First-principles data

Formula; Space group; Case; Functional; Remark; Result
Co3Ni2Rh6Be2Al3; No. 123; -; GGA-PBEsol; -; volume 11.7 Å³ per atom
yttrium bismuth antimonide (Y5BiSb4); No. 166; -; r2SCAN+rVV10; -; "absorption of a small sphere in water (400 to 700 nm) 12 μm²/μm³; absorption of a small sphere in water (700 to 1350 nm) 4.4 μm²/μm³"
SrBi(BO3)2; No. 15; -; r²SCAN; -; energy of formation -2.31 eV per atom
Mg-Hf-Pt compound Mg5HfPt6; No. 65; -; r²SCAN; -; "interband ε2 (3 eV) 11; interband ε2 (5 eV) 6.5"
La-Sc-Pd compound LaScPd2; No. 166; -; r²SCAN; -; "electrons per atom (filled shells, Pd 4d) 9.3; band centre from the Fermi level (filled shells, Pd 4d) -3.39 eV"
titanium aluminum carbide (TiAl3C3); No. 194; -; r²SCAN; -; "shear modulus 146 GPa; Young's modulus 351 GPa"
SrCa3La2Sb2O12; P1; -; r²SCAN; -; "depth of the self-trapped electron's level 2.26 eV; electron self-trapping energy 0.80 eV; self-trapping energy of an electron on a metal or metalloid 0.80 eV"
C14H10CuO4; No. 14; -; r2SCAN+rVV10; -; "mean Bader basin volume (Cu) 11.7 Å³; mean Bader basin volume (H) 6.9 Å³; mean Bader basin volume (C) 10.0 Å³; mean Bader basin volume (O) 14.9 Å³"
V2RhC; R3m; -; GGA-PBEsol; -; "lowest optical phonon at the zone centre (negative if imaginary) 101.2 cm⁻¹; resistivity from phonons at 300 K (in the basal plane) 18.94 μΩ cm; resistivity from phonons at 300 K (along c) 49.73 μΩ cm; electron-phonon coupling constant λ 0.412; electrons' mean free path at 300 K 4.990 nm"
Zr(PO4)F; No. 15; O vacancy (V(O)), Wyckoff position 8f (0.16, 0.01, 0.41), at the chemical potential limit most favorable to the defect; r2SCAN with HSE06 band edges; -; "formation energy with Fermi level at valence band top (charge +2) -4.93 eV; formation energy with Fermi level at valence band top (charge +1) -1.06 eV; formation energy with Fermi level at valence band top (charge 0) 1.61 eV; formation energy with Fermi level at valence band top (charge -1) 7.01 eV"
niobium manganese hydride (Nb2MnH2); No. 147; double counting: fixed, bands: r2scan, kelvin: 600; r2SCAN+DMFT at 600 K with a fixed double counting, paramagnetic; -; "paramagnet's gap by DMFT 0.0 eV; paramagnet's largest lasting local moment along one axis by DMFT 3.56 μB; largest instantaneous local moment along one axis by DMFT 3.76 μB"
YMg2Pd; Cmcm; -; r²SCAN; -; "shear modulus 28.1 GPa; Young's modulus 73.5 GPa; Poisson ratio 0.31; density 4.61 g/cm³; hydrostatic bulk modulus 64.2 GPa; universal anisotropy index 0.99"
Pt-Cu-Ga compound PtCu2Ga2; No. 12; -; r²SCAN; -; "mean Bader basin volume (Pt) 19.5 Å³; mean Bader basin volume (Cu) 11.7 Å³; mean Bader basin volume (Ga) 12.3 Å³"
ordered CsK0.5Rb0.5Se; No. 115; -; r²SCAN; -; volume 45.9 Å³ per atom
ordered Hg0.5Cd0.5Te; No. 8; Cd vacancy (V(Cd)), on the 2a site, fractional coordinates 0.75, 0, 0.25; HSE; further charges may be stable; "transition level above valence band (0/-2) 0.34 eV; transition level below conduction band (0/-2) 0.39 eV"
barium copper plutonium oxide (Ba3Cu2PuO9); No. 12; -; r2SCAN+U; -; "sizes of spin moments (with spin-orbit coupling, Cu) 0.67 μB; sizes of spin moments (with spin-orbit coupling, Pu) 1.17 μB"
HfTa3Nb; Cmcm; -; r²SCAN; -; "elastic constant (C11) 247 GPa; elastic constant (C12) 142 GPa; elastic constant (C13) 128 GPa; elastic constant (C22) 213 GPa; elastic constant (C23) 148 GPa; elastic constant (C33) 243 GPa"
Ir-Ru-Cu-Al compound IrRuCuAl; No. 216; -; N12; -; lowest optical phonon at the zone centre (negative if imaginary) 128.4 cm⁻¹
ordered Sr0.5Ca0.5TiO3; No. 26; -; GGA-PBEsol; without LO-TO splitting; top optical phonon 812 cm⁻¹
nickel gallium silicide (Ni14GaSi); No. 123; -; r²SCAN; -; "field gradient Vzz (Ga) -0.29 ×10²¹ V/m²; field gradient's asymmetry (Ga) 0.00; quadrupole coupling size (Ga) 1.20 MHz; highest NQR line (Ga) 0.601 MHz; field gradient Vzz (Si) -0.26 ×10²¹ V/m²; field gradient's asymmetry (Si) 0.00"
cerium vanadium oxide (Ce6VO12); No. 148; -; r²SCAN; -; "largest atomic moment 1.54 μB; magnetisation 0.21 T; lead of parallel spins over the best other order 78 meV per magnetic atom"
PdSO4 (palladous sulfate); No. 15; -; r2SCAN shifted to the HSE06 gap; -; "onset of direct absorption at 1 per μm 3.33 eV; computed onset above band gap 0.17 eV; onset of direct absorption at 10 per μm 3.60 eV; direct absorption at 589 nm 0.00 per μm; efficiency of an ideal solar cell 0.5 μm thick by direct absorption 2.1 %"
CeCuGeH; No. 164; -; r²SCAN; -; "quadrupole coupling size (Ge) 34.7 MHz; highest NQR line (Ge) 5.78 MHz; field gradient Vzz (H) 0.21 ×10²¹ V/m²; field gradient's asymmetry (H) 0.02; quadrupole coupling size (H) 0.015 MHz; highest NQR line (H) 0.011 MHz"
manganese aluminum germanide (MnAl2Ge); No. 63; -; r²SCAN; -; "density 5.06 g/cm³; energy above competing phases 103 meV/atom; cohesive energy 3.67 eV/atom; states at Fermi level 0.15 per eV per atom"
RbTe; Pbam; -; PET-OMAD-S (machine-learned potential); -; "shear modulus (Hill average) 9.46 GPa; Young's modulus (Hill average) 23.44 GPa; Poisson's ratio (Hill average) 0.239; longitudinal speed of sound in a polycrystal 2.425 km/s; transverse speed of sound in a polycrystal 1.420 km/s; elastic Debye temperature 139.8 K"
KCN5O2; No. 9; (001) in-plane biaxial strain of -1.5%; HSE; -; volume 14.5 Å³ per atom
film of FeB(110) [Pnma] on PbS(100) [Fm-3m]; -; -; r2SCAN+rVV10 with HSE06 band edges; this method failed a lab check: a barrier's change between two metals on one substrate; hole barrier 0.36 eV
Sn2PSe; R-3m; -; r²SCAN; -; "permittivity at 633 nm (ε1) 15; permittivity at 633 nm (ε2) 48"
Ti5Pt4Ga; P4/mmm; -; r²SCAN; -; states at the Fermi level 0.54 per eV per atom
calcium nickel antimonide (CaNiSb); No. 109; -; r²SCAN; -; states at Fermi level with spin-orbit coupling 0.47 per eV per atom
MgF2(110) [P42/mnm] deposited on SnO2(100) [P42/mnm]; -; -; r2SCAN+rVV10; -; "work of separation 0.77 J/m²; shortest distance across 1.96 Å; interface dipole -0.06 eV"
CdZnTe2; P3m1; -; optPBE-vdW; -; computed band gap 0.52 eV